Computed values

## TiTa2Mo (Immm), (010) surface
r2SCAN results
surface energy γ: 2.43 J m⁻²

## palmierite-type strontium orthovanadate, (01-15) surface
r²SCAN+rVV10 results
surface energy γ: 0.90 J m⁻²

## cubic indium germanate, (110) surface
r2SCAN results
remark: may be polar
surface energy γ: 1.66 J m⁻²

## Nb8Ir (I4/mmm), (100) surface, 4.8 Å film
MACE-MPA-0 (machine-learned potential) results
surface energy γ: 2.40 J m⁻²